When Al3In5N8 in No. 35 is calculated with PET-MAD-S 1.6 (machine-learned potential), the cell volume V is 430.0 Å³ and the number of formula units Z is 2. We ran MACE-MPA-0 (machine-learned potential) on Mg2SrO3 in No. 71 and found that its cell volume V is 150.9 Å³ and its number of formula units Z is 2. When YSbSe4 in No. 14 is calculated with r²SCAN+rVV10, the cell volume V is 577.4 Å³ and the number of atoms in the cell is 24. We ran SevenNet-l3i5 (machine-learned potential) on MoRu in P-3m1 and found that its cell volume V (8 atoms) is 121.9 Å³. When Cu2MgS3 in Cc is calculated with DFT (r2SCAN), the cell volume V is 456.7 Å³, the number of atoms in the cell is 24 and the volume per atom is 19.03 Å³. When AgAuCa in No. 74 is calculated with DFT (PBEsol), the cell volume V (12 atoms) is 250.0 Å³ and the volume per atom is 20.83 Å³. When Al2Au2Cd2Sr in No. 166 is calculated with TPSS, the cell volume V (hexagonal axes, Z = 3) is 471.0 Å³. When Al4V2Zr in No. 139 is calculated with DFT (r2SCAN), the cell volume V is 224.3 Å³ and the number of atoms in the cell is 14. When ordered Ba0.5Sr0.5Sn0.75Si1.25 in No. 8 is calculated with MACE-MPA-0 (machine-learned potential), the cell volume V is 677.2 Å³ and the number of atoms in the cell is 24. We ran DFT (PBEsol) on TiAl2CaO6 in No. 148 and found that its cell volume V (hexagonal axes, Z = 3) is 350.5 Å³. We ran DFT (r2SCAN) on ZrPtSi in F-43m and found that its cell volume V is 227.8 Å³ and its number of formula units Z is 4. We ran DFT (PBE) on ordered In0.5GaAl0.5O3 in No. 8 and found that its cell volume V (20 atoms) is 232.5 Å³. We ran DFT (r2SCAN) on Hf4GeSi3 in No. 11 and found that its cell volume V is 275.4 Å³, its number of formula units Z is 2 and its volume per atom is 17.21 Å³. We ran DFT (PBEsol) on ordered Cr2S1.5Se1.5 in No. 146 and found that its cell volume V (hexagonal axes, 30 atoms) is 510.6 Å³. We ran r²SCAN+U on Ba3MnSbF5 in P4/nmm and found that its cell volume V is 439.2 Å³, its number of atoms in the cell is 20 and its volume per atom is 21.96 Å³. We ran DFT (PBEsol) on Sn3Au in No. 221 and found that its cell volume V is 95.74 Å³ and its number of atoms in the cell is 4.